Simulation summary

(100) filled skutterudite Co4SnSb12 surface, outermost layer 2 Sb, subsurface 2 Sb and 4 Co | DFT-r2SCAN | work function Φ 4.63 eV
RePtSe2Te2, sheet | optB86b-vdW (remark: doubtful) | work function Φ 4.40 eV
(131) monoclinic Sc6S5 surface in C2/m, outermost layer Sc6S5, subsurface Sc6S5 | DFT-r2SCAN | work function Φ 2.81 eV
MgHf3N4 in Pm-3m, (100) surface, ending in Hf2N2 over MgHfN2 | DFT-r2SCAN | work function Φ 1.89 eV
(001) tetragonal Zr8Cu surface in I4/mmm, 4.2 Å film | DFT-HSE06 | work function Φ 3.62 eV
gamma-TiAl in P4/mmm, (100) surface | DFT-r2SCAN | work function Φ 4.40 eV
(221) rutile PtO2 surface in P4_2/mnm | DFT-r2SCAN | work function Φ 6.48 eV
(110) cubic RhAuCuZn surface in F-43m, 4.3 Å film | DFT-HSE06 | work function Φ 4.73 eV